Calculated properties

V3Ir/diamond(110) stack by r2SCAN → energy per unit interface area 3.61 J m-2
MoSi2/AlGaAs2(110) stack by r2SCAN → energy per unit interface area 1.82 J m-2
YSe/O-terminated diamond(001) stack by r2SCAN → energy per unit interface area -4.99 J m-2
TiCu2Al on GaN(0001) by r2SCAN → energy per unit interface area 1.48 J m-2
PdIn on CdSe(0001) by r2SCAN → energy per unit interface area 0.70 J m-2
Ag on BP(110) by r2SCAN → energy per unit interface area 1.88 J m-2
Hf/Ga2AsSb(110) stack by r2SCAN → energy per unit interface area -0.63 J m-2
YSn3/c-BN(110) stack by r2SCAN → energy per unit interface area 2.91 J m-2
NbIr/AlN(000-1) stack by r2SCAN → energy per unit interface area 2.05 J m-2
TaB2/GaN(10-10) stack by r2SCAN → energy per unit interface area 1.52 J m-2
LaSe/AlGaN2(0001) stack by r2SCAN → energy per unit interface area 1.22 J m-2
ScNi/N-terminated diamond(110) stack by r2SCAN → energy per unit interface area 4.40 J m-2
Hf3Si2/Si(111) stack, with Se segregation by r2SCAN → energy per unit interface area 0.81 J m-2
Nb3Ga/O-terminated diamond(001) stack by r2SCAN → energy per unit interface area -4.04 J m-2
Y3Si5 on Si(110), with segregated Ga by r2SCAN → energy per unit interface area 0.85 J m-2
WIr/SiGe(001) stack by r2SCAN → energy per unit interface area 0.38 J m-2
MoRh3/O-terminated diamond(001) stack by r2SCAN → energy per unit interface area -0.27 J m-2
Pt2Ge/ZnTe(001) stack by r2SCAN → energy per unit interface area 0.826 J m-2
TaIr3/AlGaAs2(001) stack by r2SCAN → energy per unit interface area 1.18 J m-2
RuAl/GaN(000-1) stack by r2SCAN → energy per unit interface area 1.91 J m-2
Ta2Si/Si(001) stack, with Se segregation by r2SCAN → energy per unit interface area 1.37 J m-2
Y2C/Ge(111) stack by r2SCAN → energy per unit interface area -0.41 J m-2
CoGa3/β-Ga2O3(001) stack by r2SCAN → energy per unit interface area 1.05 J m-2
Zr5Si3 on AlP(001) by r2SCAN → energy per unit interface area 0.57 J m-2